Calculated properties

Task: estimate the r²SCAN result for Ti4Co3Cu [Pmmm].
Answer: Cu magnetic moment -0.10 μB